First-principles data

Within SOGGA, Ti3VCN [Imm2] is found to have a DOS near E_F (about ±0.2 eV) of 0.502 states/eV per atom. Within hybrid DFT (HSE06), a (010) slab of orthorhombic Ru-Pt-Cu-Al compound Ru2PtCuAl2 [Cmmm] (slab thickness = 12.6 Å) is found to have a DOS near E_F (about ±0.2 eV) of 0.471 states/eV per atom. Within BLYP, rhombohedral SiGe [R3] (at a pressure of 7.5 GPa) is found to have a DOS near E_F (about ±0.2 eV) of 0.130 states/eV per atom. cubic manganese cobalt germanide MnCo2Ge [Fm-3m] (at a pressure of 2.5 GPa) was studied in MS2, where its DOS near E_F (about ±0.2 eV) equals 0.337 states/eV per atom, its mean Fermi velocity ⟨v_F⟩ equals 4.769 10⁵ m/s, its spin polarization near E_F equals 99.71 % and its maximum local spin moment equals 3.086 Bohr magnetons. Measurements on MnCo2Ge (Fm-3m) at ambient pressure find an ordered moment of 3.61 μB (for Mn, spin moment, neutron scattering). YFe2GeP [I4mm] (+2.4% uniaxial strain along [110], other dimensions held) was studied in AM05, where its DOS near E_F (about ±0.2 eV) equals 0.548 states/eV per atom. orthorhombic tin silicide Sn3Si2 [Imm2] (uniaxial strain ∥ [010]: -1%) was studied in DFT (LDA), where its DOS near E_F (about ±0.2 eV) equals 0.077 states/eV per atom. monoclinic Sr-Cd-Sn compound SrCd2Sn2 [P2_1/m] was studied in DFT-PBEsol, where its DOS near E_F (about ±0.2 eV) equals 0.213 states/eV per atom, its isotropic shear modulus μ (Hill approximation) equals 19.12 GPa, its Young's modulus E in the Hill approximation equals 50.57 GPa, its Poisson's ratio from the Hill-averaged bulk and shear moduli equals 0.323, its polycrystalline longitudinal sound velocity equals 3.308 km s⁻¹ and its aggregate shear-wave velocity V_S equals 1.693 km s⁻¹. Within vdW-DF-cx, tetragonal strontium rhodium zinc nitride Sr2RhZnN [P4/mmm] is found to have a DOS near E_F (about ±0.2 eV) of 0.432 states/eV per atom. tetragonal Hf-Ag-Cu compound Hf4AgCu [P4/mmm] was studied in hybrid DFT (HSE06), where its DOS near E_F (about ±0.2 eV) equals 0.373 states/eV per atom. VPd3 [Pm-3m] (-1% biaxial strain in the (001) plane) was studied in r2SCAN-L, where its DOS near E_F (about ±0.2 eV) equals 0.973 states/eV per atom, its spin polarization near E_F equals 75.97 %, its maximum local spin moment equals 1.523 Bohr magnetons, its energy difference ΔE with respect to the unstrained lattice equals 1.791 meV per atom and its average in-plane stress (tensile positive) equals -2.314 GPa. tetragonal Ti-Zr-In-Ga compound TiZrInGa [P4mm] was studied in HISS, where its DOS near E_F (about ±0.2 eV) equals 0.422 states/eV per atom and its mean Fermi velocity ⟨v_F⟩ equals 5.166 10⁵ m/s. rhombohedral niobium(IV) sulfide (NbS2) [R-3m] (at a pressure of 1 GPa) was studied in DFT (LDA), where its DOS near E_F (about ±0.2 eV) equals 0.620 states/eV per atom and its mean Fermi velocity ⟨v_F⟩ equals 4.304 10⁵ m/s. CaCrF6 [Fm-3m] (on the lattice of CaTiF6) was studied in SCAN, where its DOS near E_F (about ±0.2 eV) equals 0.941 states/eV per atom, its spin polarization near E_F equals 100 % and its maximum local spin moment equals 2.007 Bohr magnetons. cubic magnesium yttrium nitride MgY3N [Pm-3m] (at the lattice parameters of MgSc3N) was studied in hybrid DFT (HSE06), where its DOS near E_F (about ±0.2 eV) equals 0.543 states/eV per atom. orthorhombic tantalum antimonide Ta5Sb [Cmmm] (at a pressure of 0.5 GPa) was studied in DFT (r2SCAN), where its DOS near E_F (about ±0.2 eV) equals 0.654 states/eV per atom. A (001) slab of monoclinic potassium hexabromoiridate (K2IrBr6) [C2/m] (slab thickness = 5.9 Å) was studied in PBEsol+SOC, where its DOS near E_F (about ±0.2 eV) equals 0.506 states/eV per atom, its maximum local spin moment equals 0.140 Bohr magnetons and its maximum absolute site-resolved orbital moment m_orb equals 0.209 Bohr magnetons. hexagonal HfNbCSn [P-6m2] (at the lattice parameters of VNbCSn) was studied in rev-vdW-DF2, where its DOS near E_F (about ±0.2 eV) equals 0.545 states/eV per atom. monoclinic Al2BiAsTe4 [P2/m] was studied in hybrid DFT (HSE06), where its DOS near E_F (about ±0.2 eV) equals 0.345 states/eV per atom. A (110) slab of orthorhombic Mg-La-Ni-Al compound MgLaNiAl [Cmc2_1] (slab thickness = 4.0 Å) was studied in hybrid DFT (HSE06), where its DOS near E_F (about ±0.2 eV) equals 0.653 states/eV per atom. Within LDA+SOC, hexagonal VSSe [P6_3mc] (remark: not the ground state; doubtful) is found to have a DOS near E_F (about ±0.2 eV) of 0.843 states/eV per atom. Within DFT-PBEsol, hexagonal Ti-Ir-Ni-Zn compound Ti3Ir2NiZn3 [P-62m] (remark: doubtful: the average over energy may be far from the value at the Fermi level itself, and can even change the other way) is found to have a DOS near E_F (about ±0.2 eV) of 0.772 states/eV per atom. Within DFT-PBEsol, Ga2Al2P3Sb [R3m] (on the lattice of Ga2Al2P3As) is found to have a DOS near E_F (about ±0.2 eV) of 0.067 states/eV per atom. Within DFT-PBEsol, orthorhombic Re-Fe-Sn compound Re2FeSn3 [Cmmm] is found to have a DOS near E_F (about ±0.2 eV) of 0.694 states/eV per atom, a spin polarization near E_F of -28.09 %, an isotropic shear modulus μ (Hill approximation) of 70.08 GPa, a Young's modulus E in the Hill approximation of 183.0 GPa, a maximum local spin moment of 2.107 Bohr magnetons and a Poisson's ratio from the Hill-averaged bulk and shear moduli of 0.305. Within TASK, Ti5WMn4 [P4/mmm] (at 16 GPa) is found to have a DOS near E_F (about ±0.2 eV) of 0.938 states/eV per atom.